| Crystal | Symmetry | Case | Theory | Remark | Absolute Seebeck coefficient S(T = 300 K) at doping level N = 1e+18 cm⁻³ [μV/K] | Absolute Seebeck coefficient S(T = 300 K) at doping level N = 1e+19 cm⁻³ [μV/K] | Absolute Seebeck coefficient S(T = 300 K) at doping level N = 1e+20 cm⁻³ [μV/K] | Absolute Seebeck coefficient S(T = 300 K) at doping level N = 1e+21 cm⁻³ [μV/K] |
|---|---|---|---|---|---|---|---|---|
| SrCuNb2O6F | I-4m2 | electrons in the conduction band | r2SCAN+SOC | The undoped crystal's own electrons and holes change the coefficient by 10 μV/K or more up to 10¹⁹ per cm³ at 300 K, up to 10²⁰ at 600 K and up to 10²⁰ at 900 K, and the second set's often at heavier doping and lower temperature too. Those values hang on the gap, and on giving electrons and holes the same relaxation time. r2SCAN usually makes a gap too narrow. HSE06 gives these bands a gap of 1.28 eV | -306 | -299 | -153 | -24 |
| Rb2GeSi3O9 | P63/m | holes | r2SCAN+SOC | - | 699 | 501 | 304 | 122 |
| SrLa2F8 | Cm | electrons in the conduction band | r2SCAN+SOC | The electrons are so heavy that they may hop rather than move in bands, which the calculation assumes | -903 | -705 | -506 | -308 |
| CsH2AsO4 | Fdd2 | holes | r2SCAN+SOC | The holes are so heavy that they may hop rather than move in bands, which the calculation assumes | 766 | 567 | 370 | 180 |
| SrCu2O2 | I41/amd | electrons | r2SCAN+SOC | - | -412 | -240 | -154 | -49 |
| sillenite bismuth silicon oxide | - | holes | r2SCAN+SOC | - | 634 | 436 | 243 | 84 |
| bromine mononitrate | P212121 | holes | HSE06+SOC | - | 578 | 381 | 194 | 68 |
| ditantalum pentoxide | Pmma | electrons in the conduction band | r2SCAN+SOC | - | -475 | -280 | -112 | -47 |
| TiSn7O16 | Immm | holes | HSE06+SOC | - | 547 | 350 | 166 | 50 |
| Ge2Sb2S5 | P-3m1 | electrons in the conduction band | r2SCAN+SOC | The undoped crystal's own electrons and holes change the coefficient by 10 μV/K or more up to 10²⁰ per cm³ at 300 K, up to 10²⁰ at 600 K and up to 10²¹ at 900 K, and the second set's often at heavier doping and lower temperature too. Those values hang on the overlap, and on giving electrons and holes the same relaxation time. r2SCAN can close a real gap. HSE06 gives these bands a gap of 0.07 eV | -19 | -22 | -51 | -38 |
| ilmenite-type LiNbO3 | R-3 | electrons | HSE06+SOC | - | -794 | -595 | -397 | -199 |
| dolomite-type SrSn(BO3)2 | R-3 | holes | HSE06+SOC | - | 751 | 552 | 355 | 167 |
| LaB2C2 | P4/mbm | electrons in the conduction band | r2SCAN+SOC | The undoped crystal's own electrons and holes change the coefficient by 10 μV/K or more up to 10²¹ per cm³ at 300 K, up to 10²¹ at 600 K and up to 10²¹ at 900 K, and the second set's often at heavier doping and lower temperature too. Those values hang on the overlap, and on giving electrons and holes the same relaxation time. r2SCAN can close a real gap | -4 | -4 | -4 | -4 |
| CsCl-type strontium monosulfide | - | holes | HSE06+SOC | - | 528 | 331 | 151 | 45 |
| Sn(SO3)2 | P21/c | electrons | HSE06+SOC | - | -538 | -341 | -160 | -44 |
| USb2O6 | C2/m | electrons in the conduction band | HSE06+SOC | The electrons are so heavy that they may hop rather than move in bands, which the calculation assumes | -833 | -635 | -436 | -233 |
| La2Al4O9 | Pbam | holes | r2SCAN+SOC | The holes are so heavy that they may hop rather than move in bands, which the calculation assumes | 765 | 567 | 369 | 174 |
| MgGa2Se2S2 | R-3m | holes | HSE06+SOC | - | 621 | 425 | 247 | 96 |
| double perovskite LiSr2ReO6 | I4/m | holes | r2SCAN+SOC | - | 779 | 580 | 382 | 188 |
| Cu2HgSnTe3S | Cm | holes | r2SCAN+SOC | The undoped crystal's own electrons and holes change the coefficient by 10 μV/K or more up to 10²⁰ per cm³ at 300 K, up to 10²⁰ at 600 K and up to 10²⁰ at 900 K, and the second set's often at heavier doping and lower temperature too. Those values, of which some even have their sign reversed, hang on the overlap, and on giving electrons and holes the same relaxation time. r2SCAN can close a real gap. HSE06 gives these bands a gap of 0.25 eV | 4 | 13 | 54 | 45 |
| niobium(IV) bromide | C2/m | electrons in the conduction band | HSE06+SOC | - | -589 | -392 | -204 | -65 |
| ZnGe(PO4)2 | C2/m | holes | r2SCAN+SOC | - | 567 | 370 | 184 | 56 |
| Sr2TeF2 | I4/mmm | holes | r2SCAN+SOC | - | 683 | 484 | 287 | 102 |
| SrTiV2O8 | C2/m | electrons | r2SCAN+SOC | - | -561 | -364 | -179 | -37 |